{"formula": "Ca2MgF6", "sg": "P312", "xc": "r²SCAN", "conventional cell volume (Z = 1) [Å³]": 125.2, "volume per atom [Å³]": 13.91}
{"formula": "Fe5Ru4Si3", "sg": "Imm2", "xc": "HSE", "conventional cell volume (Z = 2) [Å³]": 298.5, "volume per atom [Å³]": 12.44}
{"formula": "KLuHf2O6", "sg": "#25", "xc": "GGA-PBEsol", "conventional cell volume (Z = 1) [Å³]": 135.2}
{"formula": "BeCd3O4", "sg": "P3m1", "xc": "SevenNet-l3i5 (machine-learned potential)", "conventional cell volume (Z = 1) [Å³]": 116.6, "volume per atom [Å³]": 14.57}
{"formula": "In2Si2O7", "sg": "C2/m", "xc": "HSE", "conventional cell volume [Å³]": 264.1, "number of atoms in the cell": 22}
{"formula": "Cd4Te2SeS", "sg": "#111", "xc": "SevenNet-l3i5 (machine-learned potential)", "conventional cell volume [Å³]": 255.8, "number of formula units Z": 1}
{"formula": "YAlB4", "sg": "#65", "xc": "r²SCAN", "conventional cell volume [Å³]": 244.8, "number of atoms in the cell": 24}
{"formula": "Ge2TeSe", "sg": "Pm", "xc": "optB88-vdW", "conventional cell volume [Å³]": 105.9, "number of formula units Z": 1}
{"formula": "CoIrS3", "sg": "#33", "xc": "r2SCAN+rVV10", "conventional cell volume [Å³]": 292.2, "number of formula units Z": 4, "volume per atom [Å³]": 14.61}
{"formula": "O2BrF", "sg": "#9", "xc": "r2SCAN+D3(BJ)", "conventional cell volume [Å³]": 254.7, "number of formula units Z": 4}
{"formula": "Ca6Si2SO", "sg": "#12", "xc": "MACE-MPA-0+D3(BJ) (machine-learned potential)", "conventional cell volume (Z = 2) [Å³]": 469.8}
{"formula": "Hf3Bi2Te2", "sg": "#12", "xc": "r2SCAN+rVV10", "conventional cell volume (Z = 2) [Å³]": 378.7}